DFT results

PBEsol+DMFT at 600 K with U = 10 eV, paramagnetic run on LaBiMn2O6 (space group R32), u: 10.0, double counting: following, kelvin: 600 finished: DMFT gap in the paramagnetic phase = 0.0 eV, largest dynamically screened local magnetic moment along a single axis in the paramagnetic phase (DMFT) = 3.9 μB, maximum root-mean-square z component of the instantaneous local moment in DMFT = 4.04 μB
PBEsol+DMFT at 600 K with U = 6.5 eV, paramagnetic run on Ca2MnO3 (space group P-3m1), u: 6.5, double counting: following, kelvin: 600 finished: DMFT gap in the paramagnetic phase = 4.7 eV, largest dynamically screened local magnetic moment along a single axis in the paramagnetic phase (DMFT) = 4.9 μB, maximum root-mean-square z component of the instantaneous local moment in DMFT = 4.88 μB
PBEsol+DMFT at 600 K with a fixed double counting, paramagnetic run on Co3Ni2Rh (space group C2/m), double counting: fixed, kelvin: 600 finished: DMFT gap in the paramagnetic phase = 0.0 eV, effective mass enhancement from dynamical mean-field theory = 2.1, DMFT Sommerfeld coefficient per mole of formula units = 83.1 mJ/(mol K²), largest dynamically screened local magnetic moment along a single axis in the paramagnetic phase (DMFT) = 0.9 μB, maximum root-mean-square z component of the instantaneous local moment in DMFT = 1.68 μB
PBEsol+DMFT at 600 K with a fixed double counting, paramagnetic run on SrCo2H6 (space group Pmma), double counting: fixed, kelvin: 600 finished: DMFT gap in the paramagnetic phase = 0.0 eV, effective mass enhancement from dynamical mean-field theory = 2.2, DMFT Sommerfeld coefficient per mole of formula units = 37.9 mJ/(mol K²), largest dynamically screened local magnetic moment along a single axis in the paramagnetic phase (DMFT) = 0.6 μB, maximum root-mean-square z component of the instantaneous local moment in DMFT = 1.47 μB
PBEsol+DMFT at 600 K with a fixed double counting, paramagnetic run on V4Sb2H (space group I4/mmm), double counting: fixed, kelvin: 600 finished: DMFT gap in the paramagnetic phase = 0.0 eV, effective mass enhancement from dynamical mean-field theory = 1.5, DMFT Sommerfeld coefficient per mole of formula units = 15.5 mJ/(mol K²), largest dynamically screened local magnetic moment along a single axis in the paramagnetic phase (DMFT) = 0.5 μB, maximum root-mean-square z component of the instantaneous local moment in DMFT = 2.00 μB
PBEsol+DMFT at 600 K, paramagnetic run on LiFeO2 (space group Pmc2_1), double counting: following, kelvin: 600 finished: DMFT gap in the paramagnetic phase = 4.4 eV, largest dynamically screened local magnetic moment along a single axis in the paramagnetic phase (DMFT) = 4.7 μB, maximum root-mean-square z component of the instantaneous local moment in DMFT = 4.70 μB
PBEsol+DMFT at 600 K with U = 4.6 eV and J = 0.75 eV, paramagnetic run on Mo2O3 (space group R-3c), u: 4.6, j: 0.75, double counting: following, kelvin: 600 finished: DMFT gap in the paramagnetic phase = 1.2 eV, largest dynamically screened local magnetic moment along a single axis in the paramagnetic phase (DMFT) = 2.7 μB, maximum root-mean-square z component of the instantaneous local moment in DMFT = 2.89 μB
PBEsol+DMFT at 600 K, paramagnetic run on Sr3Fe2RuO9 (space group P4/mmm), double counting: following, kelvin: 600 finished: DMFT gap in the paramagnetic phase = 0.0 eV, largest dynamically screened local magnetic moment along a single axis in the paramagnetic phase (DMFT) = 3.6 μB, maximum root-mean-square z component of the instantaneous local moment in DMFT = 3.74 μB
PBEsol+DMFT at 600 K with U = 7 eV, paramagnetic run on perovskite-type CdVO3, u: 7.0, double counting: following, kelvin: 600 finished: DMFT gap in the paramagnetic phase = 0.0 eV, effective mass enhancement from dynamical mean-field theory = 3.1, DMFT Sommerfeld coefficient per mole of formula units = 21.0 mJ/(mol K²), largest dynamically screened local magnetic moment along a single axis in the paramagnetic phase (DMFT) = 0.8 μB, maximum root-mean-square z component of the instantaneous local moment in DMFT = 1.57 μB
PBEsol+DMFT at 600 K with a fixed double counting, paramagnetic run on KCo2S2 (space group I4/mmm), double counting: fixed, kelvin: 600 finished: DMFT gap in the paramagnetic phase = 0.0 eV, effective mass enhancement from dynamical mean-field theory = 3.2, DMFT Sommerfeld coefficient per mole of formula units = 74.4 mJ/(mol K²), largest dynamically screened local magnetic moment along a single axis in the paramagnetic phase (DMFT) = 1.4 μB, maximum root-mean-square z component of the instantaneous local moment in DMFT = 1.86 μB
PBEsol+DMFT at 600 K with a fixed double counting, paramagnetic run on C14 Mo2Co3Si, double counting: fixed, kelvin: 600 finished: DMFT gap in the paramagnetic phase = 0.0 eV, effective mass enhancement from dynamical mean-field theory = 1.3, DMFT Sommerfeld coefficient per mole of formula units = 27.7 mJ/(mol K²), largest dynamically screened local magnetic moment along a single axis in the paramagnetic phase (DMFT) = 0.2 μB, maximum root-mean-square z component of the instantaneous local moment in DMFT = 1.78 μB
PBEsol+DMFT at 600 K with a fixed double counting, paramagnetic run on LiFe2Ni6Ge4 (space group P6/mmm), double counting: fixed, kelvin: 600 finished: DMFT gap in the paramagnetic phase = 0.0 eV, largest dynamically screened local magnetic moment along a single axis in the paramagnetic phase (DMFT) = 2.6 μB, maximum root-mean-square z component of the instantaneous local moment in DMFT = 2.84 μB
PBEsol+DMFT at 600 K with a fixed double counting, paramagnetic run on Y2Co12Ni5 (space group C2/m), double counting: fixed, kelvin: 600 finished: DMFT gap in the paramagnetic phase = 0.0 eV, effective mass enhancement from dynamical mean-field theory = 2.2, DMFT Sommerfeld coefficient per mole of formula units = 287.7 mJ/(mol K²), largest dynamically screened local magnetic moment along a single axis in the paramagnetic phase (DMFT) = 1.0 μB, maximum root-mean-square z component of the instantaneous local moment in DMFT = 1.67 μB
PBEsol+DMFT at 600 K, paramagnetic run on BaMnO3 (space group P63cm), double counting: following, kelvin: 600 finished: DMFT gap in the paramagnetic phase = 1.6 eV, largest dynamically screened local magnetic moment along a single axis in the paramagnetic phase (DMFT) = 2.9 μB, maximum root-mean-square z component of the instantaneous local moment in DMFT = 3.11 μB
PBEsol+DMFT at 600 K, paramagnetic run on KCo2O4 (space group P2_1/m), double counting: following, kelvin: 600 (remark: probably too wide) finished: DMFT gap in the paramagnetic phase = 0.4 eV
PBEsol+DMFT at 600 K with a fixed double counting, paramagnetic run on RbCo5In6 (space group P6/mmm), double counting: fixed, kelvin: 600 finished: DMFT gap in the paramagnetic phase = 0.0 eV, effective mass enhancement from dynamical mean-field theory = 2.7, DMFT Sommerfeld coefficient per mole of formula units = 88.1 mJ/(mol K²), largest dynamically screened local magnetic moment along a single axis in the paramagnetic phase (DMFT) = 1.2 μB, maximum root-mean-square z component of the instantaneous local moment in DMFT = 1.74 μB
PBEsol+DMFT at 600 K, paramagnetic run on NaTlMnO4 (space group P-3m1), double counting: following, kelvin: 600 finished: DMFT gap in the paramagnetic phase = 0.0 eV, effective mass enhancement from dynamical mean-field theory = 2.2, DMFT Sommerfeld coefficient per mole of formula units = 47.6 mJ/(mol K²), largest dynamically screened local magnetic moment along a single axis in the paramagnetic phase (DMFT) = 1.0 μB, maximum root-mean-square z component of the instantaneous local moment in DMFT = 1.98 μB
PBEsol+DMFT at 600 K, paramagnetic run on FeF2 (space group C2/m), double counting: following, kelvin: 600 finished: DMFT gap in the paramagnetic phase = 4.6 eV, largest dynamically screened local magnetic moment along a single axis in the paramagnetic phase (DMFT) = 3.9 μB, maximum root-mean-square z component of the instantaneous local moment in DMFT = 3.94 μB
PBEsol+DMFT at 600 K with a fixed double counting, paramagnetic run on TiMnGe (space group P-62m), double counting: fixed, kelvin: 600 finished: DMFT gap in the paramagnetic phase = 0.0 eV, largest dynamically screened local magnetic moment along a single axis in the paramagnetic phase (DMFT) = 2.1 μB, maximum root-mean-square z component of the instantaneous local moment in DMFT = 2.77 μB
PBEsol+DMFT at 600 K with a fixed double counting, paramagnetic run on Fe7GaN2 (space group Fm-3m) finished: DMFT gap in the paramagnetic phase = 0.0 eV, maximum root-mean-square z component of the instantaneous local moment in DMFT = 2.90 μB, largest dynamically screened local magnetic moment along a single axis in the paramagnetic phase (DMFT) = 2.7 μB
PBEsol+DMFT at 600 K with a fixed double counting, paramagnetic run on Ni5Ga2Te4 (space group P-3m1) finished: DMFT gap in the paramagnetic phase = 0.0 eV, effective mass enhancement from dynamical mean-field theory = 1.2, DMFT Sommerfeld coefficient per mole of formula units = 15.9 mJ/(mol K²), maximum root-mean-square z component of the instantaneous local moment in DMFT = 1.00 μB, largest dynamically screened local magnetic moment along a single axis in the paramagnetic phase (DMFT) = 0.1 μB
PBEsol+DMFT at 600 K with a fixed double counting, paramagnetic run on Ni2CoSn (space group Cmcm), double counting: fixed, kelvin: 600 finished: DMFT gap in the paramagnetic phase = 0.0 eV, effective mass enhancement from dynamical mean-field theory = 1.8, DMFT Sommerfeld coefficient per mole of formula units = 28.3 mJ/(mol K²), largest dynamically screened local magnetic moment along a single axis in the paramagnetic phase (DMFT) = 0.6 μB, maximum root-mean-square z component of the instantaneous local moment in DMFT = 1.49 μB
PBEsol+DMFT at 600 K with a fixed double counting, paramagnetic run on CaCu5-type LaCo5, double counting: fixed, kelvin: 600 finished: DMFT gap in the paramagnetic phase = 0.0 eV, effective mass enhancement from dynamical mean-field theory = 2.5, DMFT Sommerfeld coefficient per mole of formula units = 107.5 mJ/(mol K²), largest dynamically screened local magnetic moment along a single axis in the paramagnetic phase (DMFT) = 0.9 μB, maximum root-mean-square z component of the instantaneous local moment in DMFT = 1.64 μB
PBEsol+DMFT at 600 K, paramagnetic run on Lu2Cr2O7 (space group I4_1/a), double counting: following, kelvin: 600 finished: DMFT gap in the paramagnetic phase = 0.0 eV, largest dynamically screened local magnetic moment along a single axis in the paramagnetic phase (DMFT) = 2.0 μB, maximum root-mean-square z component of the instantaneous local moment in DMFT = 2.34 μB